CsMg4Bi3 (space group P4/mmm, No. 123) | DFT-PBEsol | volume of the conventional unit cell (8 atoms) 262.6 Å³
CsHf8Zr4N16 (space group R-3m, No. 166) | DFT-PBEsol | volume of the conventional unit cell (hexagonal axes, 87 atoms) 1393 Å³